DFT results

Q: What does HSE06 give for Se substituting for Ag in silver zinc tin sulfide [I-42m, #121] (on 1 of 10 sublattice sites) (remark: doubtful: the cell isn't fully relaxed)?
A: The theoretical widest DOS gap near the Fermi level E_F is 0.614 eV, the theoretical energy gap between occupied and unoccupied states is 0.440 eV, the total spin magnetic moment of the cell is 1 μ_B and the maximum atom-resolved spin moment is 0.182 μ_B.

Task: estimate the PET-OMat-S (machine-learned potential) result for CrRuFeGa [F-43m, #216].
Answer: lowest Γ-point phonon frequency excluding acoustic modes (imaginary reported as negative) 162.5 cm^-1

Task: estimate the r2SCAN+rVV10 result for a (110) slab of MgCdZn2Te4 [I-42m, #121].
Answer: E_surf 0.42 J m⁻²

Task: estimate the a learned potential result for amorphous silicon yttrium aluminum oxynitride (Y/(Si+Y+Al) = 0.2, Al/(Si+Y+Al) = 0.12, N/(N+O) = 0.31).
Answer: mass density 3.228 g/cc, number density of atoms 77.993 atoms/nm³ and mean cationic coordination number 4.515

Task: estimate the PBEsol result for WSiC2 [P6_3mc, #186].
Answer: volume per atom 11.5 Å^3/atom

Task: estimate the r²SCAN result for Y2Mg2Cu [Ibam, #72].
Answer: V_zz(Y) -4.15 ×10²¹ V/m², (V_xx − V_yy)/V_zz at the Y site 0.44, V_zz(Mg) 0.68 ×10²¹ V/m², (V_xx − V_yy)/V_zz at the Mg site 0.47, abs(C_Q) for Mg 3.29 MHz and highest Mg NQR frequency 0.948 MHz

Q: What does r2SCAN+U give for NaPuF5 [P-1, #2]?
A: The energy above the convex hull is 61 meV atom⁻¹ and the ρ is 6.14 g/cc.

Q: What does r²SCAN give for BaSrCu4Si2 [P-6m2, #187]?
A: The resistivity–mean free path product along the worst axis is 32.7 ×10⁻¹⁶ Ω m².

Q: What does r2SCAN+rVV10 give for Fm-3m Pt(111) on Fm-3m MnS(100) (remark: this method failed a lab check: work of separation)?
A: The work per unit area to separate the interface into two free surfaces is 1.78 J m⁻².

Task: estimate the r²SCAN result for YMgInS4 [Imma] (at 600 K).
Answer: median phonon MFP for thermal transport 62 nm, thermal-conductivity-weighted median phonon group velocity 2.9 km/s and median τ of heat-carrying phonons 18 ps

Task: estimate the r²SCAN result for Y5PdSe4 [C2/m, #12].
Answer: elastic tensor component C46 -12.4 GPa

Q: What does PET-OMat-S (machine-learned potential) give for BaCa3Pd [I4mm, #107]?
A: The lowest Γ-point phonon frequency excluding acoustic modes (imaginary reported as negative) is 55.35 cm^-1.

Q: What does r²SCAN give for Hf2WZn [P4/mmm]?
A: The resistivity–mean free path product along the worst axis is 17.5 ×10⁻¹⁶ Ω m².

Q: What does r²SCAN give for Cs2NaRhF6 [Fm-3m, #225] ((001) in-plane biaxial strain of +4.5%) (remark: without LO-TO splitting)?
A: The top zone-centre optical mode is 513 cm^-1.

Task: estimate the AM05 result for AuNi7 [Fm-3m].
Answer: DOS within ~0.2 eV of E_F 1.720 states/eV per atom, spin polarisation near the Fermi level -80.71 % and maximum atom-resolved spin moment 0.666 μ_B

Q: What does r²SCAN give for the (101) surface of Sr5InGe2 [I4/mcm] (ending in half a plane of Sr over half a plane of In, half a plane of Sr and Ge)?
A: The E_surf is 0.71 J m⁻².